Computed values

Formula  Space group  System  Method  Formation energy for E$_{F}$ in the middle of the band gap [eV]
ordered CuAlTe$_{1.5}$S$_{0.5}$  C2  Cu monovacancy ($\mathrm{V_{Cu}}$), in the growth that favours it most  r2SCAN+rVV10 with HSE06 band edges  -0.11